Computed values

According to r²SCAN+rVV10, trigonal GeSiTe₃ (space group P3̄) has a unit cell volume of 334.4 Å³ and a number of formula units Z of 2.
At the r²SCAN+U level, orthorhombic CoO₃Sr (space group Pna2₁) shows a unit cell volume (Z = 4) of 243.2 Å³ and a volume per atom of 12.16 Å³.
According to r2SCAN meta-GGA, tetragonal BeMgP₄Sn₂ (space group I4̄) has a unit cell volume (16 atoms) of 357.3 Å³.
According to PET-OMat-S (machine-learned potential), tetragonal CoCu₃Ni (space group I4mm) has a unit cell volume of 113.9 Å³ and a number of atoms in the cell of 10.